DFT results

## triclinic FeV2O6 (P-1)
r2SCAN+U results
magnetic moment: 0.00 μB/atom

## tetragonal OsPt6Ni (P4/mmm)
MS0 results
magnetic moment: 0.15 μB/atom

## monoclinic LaMoO4 (C2/c)
r2SCAN0 results
magnetic moment: 0.00 μB/atom

## cubic Fe9Co7 (Pm-3m)
PBEsol results
magnetic moment: 2.25 μB/atom

## cubic GaMo4S8 (F-43m)
BLYP results
magnetic moment: 0.08 μB/atom

## Li4Cr3V3O12 (P-1)
r2SCAN+U results
magnetic moment: 0.05 μB/atom

## cubic Mn3Si (Fm-3m), under uniaxial strain of -1% in the [111] direction
LDA results
magnetic moment: 0.36 μB/atom

## L12 FePt3, under uniaxial strain of -1.5% in the [110] direction
TPSS results
remark: not the ground state
magnetic moment: 1.09 μB/atom
lab value: unstrained FePt3 (disordered fcc, Fm-3m): saturation moment per atom = 1 μB (disordered by cold working, low temperature)

## MnPd6Al5 (Cmmm)
r2SCAN results
magnetic moment: 0.00 μB/atom

## PbSiF6 (C2/c)
r2SCAN+rVV10 results
magnetic moment: 0.00 μB/atom

## Co7Al2 (P-3m1), spins alternating (11-20) planes
PBEsol results
magnetic moment: 0.00 μB/atom

## Gd2MoO6 (I-42m)
HSE06 results
magnetic moment: 1.56 μB/atom

## ZrSiS4 (C2/m)
r2SCAN results
magnetic moment: 0.00 μB/atom

## MgMnCo2 (R-3m)
PBEsol results
remark: doubtful
magnetic moment: 0.00 μB/atom

## tetragonal MnGeON (P4/nmm)
r2SCAN+rVV10 results
magnetic moment: 0.00 μB/atom

## IrAs2 (P-1)
r2SCAN+D4 results
magnetic moment: 0.00 μB/atom

## WC-type RuB
PBEsol results
magnetic moment: 0.00 μB/atom

## Zr4CrN5 (R-3m), +3.6% uniaxial strain along [0001], other dimensions held
TASK results
magnetic moment: 0.25 μB/atom

## rhombohedral AgCrTe2 (R-3m), (11-20) surface plane, thickness t = 5.9 Å
r2SCAN results
magnetic moment: 0.75 μB/atom

## tetragonal AgGaAlP5 (I-4)
r2SCAN results
magnetic moment: 0.00 μB/atom

## monoclinic YSb3Te6 (P2_1/m)
r2SCAN+rVV10 results
magnetic moment: 0.00 μB/atom

## monoclinic Ca2HfSnO6 (P2_1/c)
r2SCAN results
magnetic moment: 0.00 μB/atom

## cyclodecasulfur (S) (C2/c)
r2SCAN+rVV10 results
magnetic moment: 0.00 μB/atom

## K2MnGeF6 (R-3), +1% biaxial strain in the (0001) plane
PBEsol results
magnetic moment: 0.50 μB/atom